formula  theory  remark  vibrational entropy S_vib at 300 K [k_B per atom]  zero-point energy [meV atom⁻¹]
Zr0.67Sc0.21Hf0.12O0.776N0.746 glass  r2SCAN+rVV10  a learned potential made the glass  2.27  68.5
Si0.58B0.21Ca0.21O1.045N0.427 glass  r2SCAN+rVV10  a learned potential made the glass  1.66  104
83In2O3·5.7Ga2O3·11.3SiO2 glass  r2SCAN+rVV10  a learned potential made the glass  2.63  63.2
(In2O3)0.405(Ga2O3)0.319(ZnO)0.276 glass  r2SCAN+rVV10  a learned potential made the glass  2.60  63.6
amorphous Ga51Ge29W20 oxide  r2SCAN+rVV10  a learned potential made the glass; the cells have voids  2.44  74.8
amorphous Co65B29Nb6  DFT (r2SCAN)  a learned potential made the glass  2.74  54.7
57ZrO2·33BaO·10TiO2 glass  r2SCAN+rVV10  a learned potential made the glass  2.73  61.2
57ZrO2·43MgO glass  r2SCAN+rVV10  a learned potential made the glass  2.16  69.5